DFT results

At the r²SCAN level, tetragonal MoPd6Al (space group P4/mmm) shows a mean Bader charge (Mo) of 1.05 e, a mean Bader charge (Pd) of -0.45 e and a mean Bader charge (Al) of 1.63 e.